DFT results

At the r2SCAN level, tetragonal Nb$_{5}$Mo$_{4}$Rh (P4/mmm) shows a plasma frequency of 4.87 eV, a rms Fermi velocity of 5.23 ×10⁵ m/s, a resistivity times mean free path of 11.9 ×10⁻¹⁶ Ω m², a lowest plasma frequency of 4.00 eV, a highest plasma frequency of 5.25 eV and a resistivity times mean free path along best axis of 10.2 ×10⁻¹⁶ Ω m².
At the r2SCAN level, orthorhombic Sc$_{5}$Ir$_{2}$Ga$_{5}$ (Immm) shows a formation energy of -0.81 eV per atom.
At the PBEsol level, tetragonal AgCu$_{2}$Br$_{4}$ (I$\bar{4}$) shows a calculated band gap of 0.00 eV.
According to r2SCAN, tetragonal HfCo$_{2}$Al$_{5}$ (I4/mmm) has a site moments (Co) of 0.26 μB.
At the r2SCAN level, tetragonal Ba$_{2}$ZnS$_{2}$F$_{2}$ (P$\bar{4}$m2) shows a hole mass (in the ab plane) of 1.3 m_e.
At the r2SCAN level, orthorhombic LiLaCe$_{2}$N$_{4}$ (Cmcm) shows a shear modulus of 60.2 GPa, a Young's modulus of 157 GPa, a Poisson ratio of 0.30, a density of 6.72 g/cm³, a hydrostatic bulk modulus of 133 GPa and a universal anisotropy index of 0.72.
At the r2SCAN level, tetragonal Pd$_{2}$SbO$_{6}$ (P4$_{2}$/mnm) shows a states at Fermi level with spin-orbit coupling of 0.21 per eV per atom.
According to r2SCAN, orthorhombic CrIr$_{2}$ (Pnma) has a log moment slope with log volume of 3.63 and a hydrostatic bulk modulus of 266 GPa.
At the HSE06 with spin–orbit coupling level, CaBi2O6 (P42/mnm) shows a undoped Seebeck coefficient with scattering by density of states (600 K) of -839 μV/K and a undoped Seebeck coefficient with scattering by density of states (900 K) of -559 μV/K.
According to r2SCAN with HSE06 band edges, an interstitial H atom (H$_\text{i}$) in orthorhombic MgGeN$_{2}$ (Pna2$_{1}$) (at the allowed chemical potentials that minimize its formation energy) has a formation energy with Fermi level at valence band top (charge +1) of -0.67 eV and a formation energy with Fermi level at valence band top (charge -1) of 5.82 eV.
At the r2SCAN level, orthorhombic ScGa (Cmcm) (remark: without LO-TO splitting) shows a highest zone-center phonon frequency of 241 cm⁻¹.
According to r2SCAN+rVV10, orthorhombic CsPdH (Cmcm) has a mean electron effective mass of 0.82 electron masses.
At the r2SCAN level, tetragonal BaPd$_{2}$As$_{2}$ (I4/mmm) shows a percent change of axes for 1 percent of volume (a) of 0.33 and a percent change of axes for 1 percent of volume (c) of 0.33.
According to r2SCAN, tetragonal Ba$_{2}$AuGa$_{3}$Al$_{4}$ (P$\bar{4}$m2) has a field gradient Vzz (Ba) of -3.47 ×10²¹ V/m², a field gradient's asymmetry (Ba) of 0.57, a quadrupole coupling size (Ba) of 19.8 MHz and a highest NQR line (Ba) of 10.4 MHz.
At the mBJ level, monoclinic Pb$_{4}$Zn$_{2}$N$_{2}$AsP (Pm) shows a calculated band gap of 0.52 eV.
At the r2SCAN level, tetragonal Zr$_{10}$MnSb$_{5}$ (I422) shows a states at the Fermi level of 0.68 per eV per atom.
According to PET-OMat-S (machine-learned potential), rhombohedral Sc$_{4}$RhCu$_{2}$Al (R$\bar{3}$m) has a shear modulus (Hill average) of 38.88 GPa, a Young's modulus (Hill average) of 102.5 GPa, an elastic constant C11 of 150.2 GPa, an elastic constant C12 of 77.97 GPa, an elastic constant C13 of 53.85 GPa and an elastic constant C33 of 175.4 GPa.
At the HSE06 level, F substituting for O (site 4 of 4) in BaRuO4 (P21/c) (1 in 16) shows a lattice constant a of 7.332 Å, a lattice constant b of 7.817 Å, a lattice constant c of 9.118 Å, a mean distance from the doped site to its nearest neighbour of 1.972 Å and a change in volume per atom of 0.161 %.
According to r2SCAN, NiZn15 (P-6m2) has a unscreened plasma energy of free electrons of 6.81 eV, a lowest plasmon of 13.66 eV, a plasmonic quality −ε1/ε2 at 633 nm of 0.30, a sunlight absorbed by an opaque piece of 28 %, a daylight through a 10 nm film of 9 % and a width of hyperbolic range of 0.00 eV.
At the r2SCAN with spin–orbit coupling level, p-type carriers in triclinic Cu$_{2}$InAlSeS$_{3}$ (P1) (remark: The undoped crystal's own electrons and holes change the coefficient by 10 μV/K or more up to 10¹⁸ per cm³ at 900 K, and the second set's often at heavier doping and lower temperature too. Those values hang on the gap, and on giving electrons and holes the same relaxation time. r2SCAN usually makes a gap too narrow. HSE06 gives these bands a gap of 1.87 eV) shows a Seebeck coefficient at 300 K (doping 1e+18 per cm³) of 575 μV/K, a Seebeck coefficient at 300 K (doping 1e+19 per cm³) of 379 μV/K, a Seebeck coefficient at 300 K (doping 1e+20 per cm³) of 203 μV/K and a Seebeck coefficient at 300 K (doping 1e+21 per cm³) of 98 μV/K.
According to r2SCAN+U, orthorhombic Cu$_{2}$NpRuO$_{8}$ (Cmmm) has a site moments (Np) of 0.95 μB.
At the HSE06 level, rhombohedral CdCu$_{3}$O$_{4}$ (R3m) shows a calculated band gap of 0.00 eV.
At the r2SCAN level, tetragonal ordered Hg$_{0.5}$Zn$_{0.5}$S (I$\bar{4}$2d) shows a rms displacement along one axis at 0 K (Hg) of 0.045 Å, a rms displacement along one axis at 0 K (Zn) of 0.049 Å and a rms displacement along one axis at 0 K (S) of 0.051 Å.
At the r2SCAN+rVV10 level, trigonal RbSmCdCl$_{6}$ (P$\bar{3}$1c) shows a nearest neighbours (Cd–Cl) of 2.64 Å, a nearest neighbours (Sm–Cl) of 2.70 Å and a nearest neighbours (Rb–Cl) of 3.24 Å.
At the r2SCAN+rVV10 with HSE06 band edges level, I4/mmm Na4OI2(001) on P63/mmc MoS2(0001) shows a valence offset (film less substrate) of 0.181 eV and a conduction offset (film less substrate) of 2.46 eV.
At the r2SCAN+U level, orthorhombic MgFeTi$_{4}$O$_{10}$ (Amm2) shows a nearest neighbours (Ti–O) of 1.81 Å, a nearest neighbours (Mg–O) of 2.00 Å and a nearest neighbours (Fe–O) of 2.01 Å.
At the r2SCAN level, orthorhombic VPd$_{6}$Zn$_{5}$ (Cmmm) shows a plasma frequency of 3.13 eV, a rms Fermi velocity of 4.07 ×10⁵ m/s, a resistivity times mean free path of 22.3 ×10⁻¹⁶ Ω m², a lowest plasma frequency of 2.57 eV, a highest plasma frequency of 3.60 eV and a resistivity times mean free path along best axis of 16.9 ×10⁻¹⁶ Ω m².
At the HSE06 level, BiFeVO5 (P-1) shows a calculated band gap of 2.16 eV.
At the r2SCAN+U level, orthorhombic BaV$_{2}$O$_{5}$ (Pmmn) shows a volume of 14.5 Å³ per atom.
According to r2SCAN, hexagonal Hf$_{3}$CuAl$_{3}$Ge$_{2}$ (P$\bar{6}$2m) has a volume of 16.6 Å³ per atom.
According to r2SCAN, tetragonal BaAu$_{2}$Zn$_{6}$ (P4/mmm) has a calculated band gap with spin-orbit coupling of 0.00 eV.
According to LDA, AgP3O8 (C2/m) has a mean electron effective mass of 0.81 electron masses.